DFT results

tantalum carbide (P63/mmc)
functional: vdW-DF-cx
volume of the unit cell (Z = 12): 266.6 Å³

Ba7Sr8PrO16 (R-3m)
functional: r2SCAN0
volume of the unit cell (hexagonal axes): 1785 Å³
number of atoms in the cell: 96

ScInCs2H6 (Fm-3m)
functional: DFT (PBEsol)
volume of the unit cell (40 atoms): 734.2 Å³
volume per atom: 18.36 Å³

Mg3P2O8 (R-3m)
functional: DFT (PBE)
volume of the unit cell (hexagonal axes, 39 atoms): 393.5 Å³

TiSc2BaO6 (R32)
functional: DFT (PBEsol)
volume of the unit cell (hexagonal axes): 392.5 Å³
number of atoms in the cell: 30

Nb3AuZn (P213)
functional: r2SCAN meta-GGA
volume of the unit cell: 338.4 Å³
number of formula units Z: 4
volume per atom: 16.92 Å³

NbRuFeIn (F-43m)
functional: AM05
volume of the unit cell (Z = 4): 236.7 Å³

Cs2PdF5 (P4/mmm)
functional: r2SCAN meta-GGA
volume of the unit cell (8 atoms): 176.4 Å³

lead sesquioxide (P21/c)
functional: DFT (PBEsol)
volume of the unit cell (20 atoms): 309.4 Å³

Y2GeI2 (R-3m)
functional: rev-vdW-DF2
volume of the unit cell (hexagonal axes, 15 atoms): 481.5 Å³

CrTa2C2 (R-3m)
functional: PET-OMat-S (machine-learned potential)
volume of the unit cell (hexagonal axes, Z = 3): 178.4 Å³

CsBC (P-6m2)
functional: HSE06 hybrid DFT
volume of the unit cell (3 atoms): 44.43 Å³
volume per atom: 14.81 Å³

hafnium disulfide (P63mc)
functional: DFT-LDA
volume of the unit cell: 125.2 Å³
number of atoms in the cell: 6

Na3CuFe2O6 (C2/m)
functional: r2SCAN+U
volume of the unit cell: 257.0 Å³
number of formula units Z: 2
volume per atom: 10.71 Å³

ZnGaScO4 (R3m)
functional: MACE-MPA-0 (machine-learned potential)
volume of the unit cell (hexagonal axes, Z = 3): 245.9 Å³

TaLaBa2O6 (Amm2)
functional: SevenNet-0 (machine-learned potential)
volume of the unit cell: 363.6 Å³
number of atoms in the cell: 20

ordered Cs0.2Li0.8Cl (Cmmm)
functional: DFT (PBE)
volume of the unit cell: 462.4 Å³
number of atoms in the cell: 20
volume per atom: 23.12 Å³

Lu3Ga5O12 (Ia-3d)
functional: r2SCAN meta-GGA
volume of the unit cell (160 atoms): 1803 Å³
volume per atom: 11.27 Å³

AuNi5 (P4/mmm)
functional: PET-OMat-S (machine-learned potential)
volume of the unit cell: 72.17 Å³
number of atoms in the cell: 6
volume per atom: 12.03 Å³

In2Ga2N3F3 (R3)
functional: PET-MAD-S 1.6 (machine-learned potential)
volume of the unit cell (hexagonal axes): 408.5 Å³
number of atoms in the cell: 30

ScYN2 (I41/amd)
functional: DFT (PBEsol)
volume of the unit cell: 204.4 Å³
number of atoms in the cell: 16
volume per atom: 12.78 Å³

LuTaS4 (C2/c)
functional: r2SCAN meta-GGA
volume of the unit cell (Z = 4): 504.2 Å³
volume per atom: 21.01 Å³

ordered Ti2CS0.5Se0.5 (P-6m2)
functional: PET-OMat-S (machine-learned potential)
volume of the unit cell: 104.1 Å³
number of atoms in the cell: 8

Ti2MgO4 (Cmcm)
functional: GFN1-xTB (tight binding)
volume of the unit cell (28 atoms): 246.7 Å³
volume per atom: 8.812 Å³

Ti3VCo4 (P4/mmm)
functional: SevenNet-0 (machine-learned potential)
volume of the unit cell: 103.5 Å³
number of formula units Z: 1

CuAsCl (P-3m1)
functional: r2SCAN meta-GGA
volume of the unit cell: 128.6 Å³
number of atoms in the cell: 6

PdCoIn2 (Fm-3m)
functional: HSE12s
volume of the unit cell: 276.4 Å³
number of formula units Z: 4
volume per atom: 17.28 Å³

Al4Pd2Cu (Cmmm)
functional: PET-OMat-S (machine-learned potential)
volume of the unit cell (14 atoms): 215.2 Å³

Pb2CGe (R3m)
functional: DFT (PBE)
volume of the unit cell (hexagonal axes, 12 atoms): 313.0 Å³
volume per atom: 26.09 Å³

CaSrBa2S4 (P2/m)
functional: HSE06 hybrid DFT
volume of the unit cell: 231.8 Å³
number of formula units Z: 1

Sn12ScLa3 (P4/mmm)
functional: r2SCAN meta-GGA
volume of the unit cell: 428.8 Å³
number of atoms in the cell: 16
volume per atom: 26.80 Å³

BaLa2O4 (Cmcm)
functional: SevenNet-l3i5 (machine-learned potential)
volume of the unit cell: 524.3 Å³
number of formula units Z: 4